r2SCAN+U run on PbMn2F6 in Pnma finished: unit-cell volume (Z = 4) = 529.9 Å³, volume per atom = 14.72 Å³